SrLaTi2O6 (space group No. 121)
functional: r²SCAN
computed band gap E_g: 0.00 eV